Task: estimate the r²SCAN result for BaNiZn2 (space group Cmcm).
Answer: DOS at the Fermi level 0.53 per eV per atom

Task: estimate the r²SCAN result for PdPtB (space group P2/m).
Answer: DOS at the Fermi level 0.24 per eV per atom

Q: What does r²SCAN give for BiCuMo2O8 (space group P1)?
A: The electron–LO-phonon coupling constant αe is 2.63, the Eb (electron polaron) is 120 meV, the effective mass of the electron polaron is 2.3 m₀, the hole Fröhlich coupling constant is 5.79 and the average LO phonon energy is 44 meV.

Q: What does r2SCAN+U give for ZnMn2F6 (space group P42/mnm)?
A: The E_f is -2.83 eV atom⁻¹.

Task: estimate the r²SCAN result for NaInSe2 (space group R-3m) (300 K).
Answer: lattice thermal conductivity κL of an individual 100 nm crystallite along the a axis 2.1 W/m-K, lattice thermal conductivity along the b axis within a single 100 nm grain 2.1 W/m-K and grain-interior phonon thermal conductivity parallel to c at 100 nm grain size 0.93 W/m-K

Task: estimate the r²SCAN result for Ta5Fe4P4 (space group I4/m).
Answer: E_f -0.67 eV atom⁻¹

Q: What does r²SCAN give for Zr0.77Ni0.09P0.08Ta0.06 amorphous alloy (remark: a learned potential made the glass)?
A: The mass density is 7.071 g cm⁻³, the mean coordination number ⟨r⟩ is 12.25, the mean bond length is 3.101 angstrom and the energy of formation ΔEf is -0.209 eV atom⁻¹.

Q: What does r²SCAN give for Ag2MgSnSe4 (space group Pc)?
A: The magnetic moment per atom is 0.00 μB/atom.

Q: What does r2SCAN+rVV10 shifted to the HSE06 gap give for cesium tetraiodozincate (space group Pnma)?
A: The a-axis refractive index at 589 nm is 1.93, the refractive index n along [010] at λ = 589 nm is 1.93 and the index of refraction for c-polarized light (589 nm) is 1.91.

Task: estimate the MACE-MPA-0 (machine-learned potential) result for Sc3ZnAl2 (space group P4/mmm).
Answer: B0 74 GPa

Task: estimate the r²SCAN result for ZrCuGeAs (space group P4/nmm).
Answer: magnitude of the Cu quadrupole coupling constant 4.12 MHz, highest Cu NQR frequency 2.06 MHz, Vzz at the Ge nucleus 8.33 ×10²¹ V/m², asymmetry parameter of the electric field gradient at Ge 0.00, magnitude of the Ge quadrupole coupling constant 39.5 MHz and highest Ge NQR frequency 6.58 MHz

Q: What does BEEF-vdW against the same mixture relaxed again give for half-Heusler ZrRuSb (compare: mixture)?
A: The ΔE vs. competing-phase mixture (BEEF-vdW) is 90 meV per atom.

Q: What does r2SCAN+rVV10 give for BaAu2GeSe4 (space group I222)?
A: The Vzz at the Ba nucleus is -6.14 ×10²¹ V/m², the asymmetry parameter of the electric field gradient at Ba is 0.73, the magnitude of the Ba quadrupole coupling constant is 35.0 MHz, the highest Ba NQR frequency is 19.0 MHz and the Vzz at the Ge nucleus is 0.55 ×10²¹ V/m².

Task: estimate the r²SCAN result for K3CmF8 (space group I4/mmm).
Answer: bandgap calculated with spin–orbit coupling (SOC) 0.21 eV

Q: What does r2SCAN with spin–orbit coupling give for electron transport in kravtsovite (PdAg2S) (remark: The undoped crystal's own electrons and holes change the coefficient by 10 μV/K or more up to 10²¹ per cm³ at 300 K, up to 10²¹ at 600 K and up to 10²¹ at 900 K, and the second set's often at heavier doping and lower temperature too. Those values hang on the overlap, and on giving electrons and holes the same relaxation time. r2SCAN can close a real gap. HSE06 gives these bands no gap)?
A: The (S²σ/τ)_max at T = 300 K is 0.12 ×10¹⁰ W/(m K² s), the (S²σ/τ)_max at T = 600 K is 1.4 ×10¹⁰ W/(m K² s) and the (S²σ/τ)_max at T = 900 K is 5.7 ×10¹⁰ W/(m K² s).

Task: estimate the r2SCAN+rVV10 result for Pnma SrV2O6(100) covered by Pm-3m HfRu(100) (remark: this method failed a lab check: work of separation).
Answer: interface separation energy 3.34 J/m^2